Calculated properties

Formula; Symmetry; Theory; Result
ordered K₀.₅Li₀.₅TaO₃; C2; SevenNet-0 (machine-learned potential); cell volume V (20 atoms) 284.3 Å³
Ag6PdF8; P-31m; r2SCAN meta-GGA; "cell volume V 218.1 Å³; number of atoms in the cell 15; volume per atom 14.54 Å³"
CdGe₂SiP₄; Fmm2; DFT (PBEsol); "conventional cell volume (32 atoms) 633.1 Å³; volume per atom 19.79 Å³"
ZnMgSi₂O₆; C2/c; HSE06 hybrid DFT; "volume of the unit cell 440.9 Å³; number of formula units Z 4"